Computed values

r2SCAN gives alpha-Cu₂P₂O₇(001) surface (Cu termination above 2 O, from the bulk band edges) a surface ionization energy of 7.1 eV.
r2SCAN+rVV10 predicts that C₁₀H₁₄BrN₃O₂ [Cc, no. 9] has an electron mass (at 4° from c) of 3.4 m_e and an electron mass (at 4° from the normal to the bc plane) of 5.2 m_e.
DD-PBE0 gives AcLuO3 [Cm] (remark: doubtful: the cell's symmetry or starting geometry may have kept it from a lower structure) a theoretical band gap of 5.9 eV.
r2SCAN with HSE06 band edges gives a vacant Mg site in MgCaSe₂ [R3̄m, no. 166] (in the growth limit that most favours this defect) a formation energy with Fermi level at valence band top (charge +2) of 1.72 eV, a formation energy with Fermi level at valence band top (charge -1) of 2.80 eV and a formation energy with Fermi level at valence band top (charge -2) of 3.37 eV.
r2SCAN predicts that TaAg₃Ca₂O₆ [C2/m, no. 12] (at 300 kelvin) has a median free path (heat carriers) of 51 nm, a median speed (heat carriers) of 2.8 km/s and a median lifetime (heat carriers) of 14 ps.
HSE06 gives BiAgP₂Se₆ [R3̄, no. 148] a formation energy of -0.2 eV per atom.
r2SCAN gives Lu6TeO12 [R-3] (on the lattice of Bi6TeO12) a bulk modulus of 62 GPa.
r2SCAN+U predicts that V₂MnCs₂O₆Br₂ [Cmm2, no. 35] has a quadrupole coupling size (Mn) of 70.6 MHz, a highest NQR line (Mn) of 20.9 MHz, a field gradient Vzz (V) of 3.80 ×10²¹ V/m², a field gradient's asymmetry (V) of 0.92, a quadrupole coupling size (V) of 4.78 MHz and a highest NQR line (V) of 0.930 MHz.
r2SCAN gives Sn₂AgPt [P3̄m1, no. 164] a colour CIELAB (L*) of 87, a colour CIELAB (a*) of -1, a colour CIELAB (b*) of 4 and a colour CIELAB (C*) of 4.
Boltzmann equation in r2SCAN predicts that GaZnAsS [R3m, no. 160] has a share of the lattice thermal conductivity that is tunnelling between modes at 300 K by the Boltzmann equation in r2SCAN of 0.54 %, a ratio of the best direction's lattice thermal conductivity to the worst's at 300 K by the Boltzmann equation in r2SCAN of 1.02, a lattice thermal conductivity in its worst direction at 300 K by the Boltzmann equation in r2SCAN of 20.00 W/(m K), a mean width of the phonons, as a share of their frequency, at 300 K by the Boltzmann equation in r2SCAN of 1.42 % and a mean lattice thermal conductivity in r2SCAN at 300 K of 20.3 W/(m K).
r2SCAN+rVV10 gives cubic ThN(100) on rhombohedral Bi₂Te₃(0001) a shortest distance across of 3.23 Å.
r2SCAN with HSE06 band edges predicts that Mg substituting for La in Al₂La₄O₉ [P2₁/c, no. 14] (Wyck. 4e, frac. coords 0.47 0.58 0.19, defect's lowest-energy growth limit) has a formation energy with Fermi level at valence band top (charge +2) of 2.21 eV, a formation energy with Fermi level at valence band top (charge 0) of 2.96 eV and a formation energy with Fermi level at valence band top (charge -1) of 4.33 eV.
r2SCAN gives HfMnPt2 [P4/mmm] a unscreened plasma energy of free electrons of 2.60 eV, a least unscreened plasma energy over polarisations of 2.53 eV, a lowest plasmon of 13.62 eV, a sunlight absorbed by an opaque piece of 44 %, a daylight through a 10 nm film of 22 % and a width of hyperbolic range of 0.00 eV.
r2SCAN gives Co8Ga [I4/mmm] a magnetisation of 1.63 T and a spin polarisation at Fermi level of -52 %.
PBEsol gives Cu₂ZrP₂ [P3̄m1, no. 164] a formation energy of -0.7 eV per atom.
r2SCAN gives VZr₂N₂ [C2/m, no. 12] a volume of 13 Å³ per atom.
r2SCAN predicts that AgPd₅Y₂ [I4/mmm, no. 139] has a field gradient Vzz (Y) of 1.50 ×10²¹ V/m², a field gradient's asymmetry (Y) of 0.46, a field gradient Vzz (Ag) of -8.88 ×10²¹ V/m² and a field gradient's asymmetry (Ag) of 0.00.
r2SCAN gives Al₂CuSr₂ [Immm, no. 71] a plasma frequency of 3.57 eV, a rms Fermi velocity of 4.51 ×10⁵ m/s, a resistivity times mean free path of 19.6 ×10⁻¹⁶ Ω m², a lowest plasma frequency of 2.16 eV, a highest plasma frequency of 4.15 eV and a resistivity times mean free path along best axis of 15.1 ×10⁻¹⁶ Ω m².
r2SCAN predicts that V2Se3 [C2/c] has a site moments (V) of 1.92 μB.
HSE06 gives Fe₂Sb [P4/nmm, no. 129] a density of states within about 0.4 eV of the Fermi level of 0.358 states/eV per atom, a spin polarisation near the Fermi level of -28.74 % and a largest spin moment on one atom of 3.157 μB.
r2SCAN gives Pm2UO6 [Immm] a mean Bader charge (Pm) of 2.24 e, a mean Bader charge (U) of 2.98 e and a mean Bader charge (O) of -1.24 e.
r2SCAN gives La3Rh [Pnma] a states at the Fermi level per eV per atom of its element (La 5d) of 0.98, a states at the Fermi level per eV per atom of its element (La 4f) of 0.090 and a states at the Fermi level per eV per atom of its element (Rh 4d) of 0.24.
r2SCAN+U gives Fe₂MgO₅ [Cmcm, no. 63] (at 600 kelvin) a frequency below which heat is carried in 100 nm grains (50%) of 98 cm-1 and a frequency below which heat is carried in 100 nm grains (90%) of 324 cm-1.
r2SCAN+rVV10 gives RaICl [Pnma, no. 62] an energy above hull of 0.0 meV/atom, a cohesive energy of 4.05 eV/atom, a density of 5.86 g/cm³ and a formation energy with spin-orbit coupling of -2.562 eV/atom.
r2SCAN predicts that Rh₂RuTa [P4/mmm, no. 123] (remark: metallic, and in good metals electrons carry most of the heat) has an electronic thermal conductivity by Wiedemann Franz at 300 K of 70 W/(m K), a bulk over shear modulus of 1.81, a longitudinal sound speed of 6.00 km/s, a transverse sound speed of 3.39 km/s, a mean sound speed of 3.77 km/s, a Debye temperature of 461 K and a minimum lattice thermal conductivity of 1.2 W/(m K).
MACE-MPA-0 (machine-learned potential) predicts that NiPtCo₂Fe₆ [P4mm, no. 99] (remark: without LO-TO splitting) has a highest zone-center phonon of 257 cm⁻¹.
r2SCAN gives Ga₃Ag₂Y₂ [Cmcm, no. 63] a mean Bader charge (Y) of 1.68 e, a mean Bader charge (Ag) of -0.66 e and a mean Bader charge (Ga) of -0.68 e.
r2SCAN + spin-orbit coupling gives NiPd8Ag2 [C2/m] an orbital moments (spins along b, Ni) of 0.074 μB.
r2SCAN gives CaZn11Si [C2/m] a mean Bader basin volume (Ca) of 13.7 Å³, a mean Bader basin volume (Zn) of 15.3 Å³ and a mean Bader basin volume (Si) of 18.4 Å³.
r2SCAN+U gives NaFeF3 [Pnma] an electron density of states mass of 0.55 m_e, an effective density of conduction states at 300 K of 1e+19 per cm³, a distance to the next conduction band of its spin of 0.49 eV, a hole density of states mass of 26 m_e, an effective density of valence states at 300 K of 3.4e+21 per cm³ and a distance to the next valence band of its spin of 0.00 eV.
HSE06+D3 gives AsSeCl [P3m1] (at 1 GPa) a theoretical smallest direct gap of 1.744 eV.
r2SCAN gives CrW₅V₂ [Pbam, no. 55] a sizes of spin moments (with spin-orbit coupling, V) of 0.32 μB and a sizes of spin moments (with spin-orbit coupling, Cr) of 0.75 μB.